Calculated properties

With SCAN, we obtain for AlVCl6 (space group R-3) a net magnetization of 0.2 μ_B/atom.

Calculations on EuY4S5 (space group R-3m) with r²SCAN yield a net magnetization of 0.0 μ_B/atom.

Calculations on Ni9GaSi2 (space group P4/mmm) with r²SCAN yield a net magnetization of 0.1 μ_B/atom.

Calculations on Ba2SrFe2PbO9 (space group P-3m1) with r²SCAN yield a net magnetization of 0.5 μ_B/atom.

Calculations on FeS (space group P4/nmm) with GGA-PBEsol yield a net magnetization of 0.0 μ_B/atom.

Calculations on pseudowollastonite-type BaGeO3 with HSE yield a net magnetization of 0.0 μ_B/atom.

With r2SCAN+U, we obtain for Na2Mn(SeO4)2·2H2O (space group P21/c) a net magnetization of 0.0 μ_B/atom.

Calculations on ordered Ti2NbGa0.5Al0.5H (space group C2) with r²SCAN yield a net magnetization of 0.0 μ_B/atom.

With GGA-PBEsol, we obtain for V2O5 (space group I4/mmm) (same cell size and shape as Nb2O5) a net magnetization of 0.0 μ_B/atom.

Calculations on SrGa2O4 (space group Pmmn) with r²SCAN yield a net magnetization of 0.0 μ_B/atom.

Calculations on FeRuAl2 (space group P4/mmm) with HSE yield a net magnetization of 0.5 μ_B/atom.

Calculations on FeIn2SiSe6 (space group P-4) with r2SCAN+rVV10 yield a net magnetization of 0.0 μ_B/atom.

Calculations on UAl2 (space group Fd-3m) with WC yield a net magnetization of 0.7 μ_B/atom.

With r²SCAN, we obtain for cation-ordered rock-salt Li3NbO4 a net magnetization of 0.0 μ_B/atom.

With r²SCAN, we obtain for AcCoC2 (space group Amm2) a net magnetization of 0.0 μ_B/atom.

With r2SCAN+U, we obtain for ordered Sr0.5Ca3.5Mn3TiO11 (space group P1) a net magnetization of 0.4 μ_B/atom.

With LDA+SOC, we obtain for HfCo2Au (space group P4/mmm) a net magnetization of 0.2 μ_B/atom.

Calculations on Sr2CaAg (space group Pnma) with r²SCAN yield a net magnetization of 0.0 μ_B/atom.

With r²SCAN, we obtain for Ce2SbS5Br (space group P21/c) a net magnetization of 0.2 μ_B/atom.

Calculations on NbNi4Zn (space group F-43m) with r²SCAN yield a net magnetization of 0.1 μ_B/atom.

With r2SCAN+U, we obtain for Ca3ZnCoO6 (space group C2/c) (remark: the magnetic order is undecided) a net magnetization of 0.3 μ_B/atom.

Calculations on CuFeCrO3 (space group P-3) with r2SCAN+U yield a net magnetization of 0.1 μ_B/atom.

Calculations on Mg6VO8 (space group Fm-3m) with r2SCAN+U yield a net magnetization of 0.1 μ_B/atom.

Calculations on orthorhombic Gd2TiO5 with r²SCAN yield a net magnetization of 0.4 μ_B/atom.